Computed values

Cu₃RhAl₄ (Cmmm) was studied in DFT (PBEsol), where its formation enthalpy equals -0.5 eV atom⁻¹.
GaAl₆As₅Bi₂ (R3m) was studied in PET-MAD-S 1.6 (machine-learned potential), where its formation enthalpy equals -0.4 eV atom⁻¹.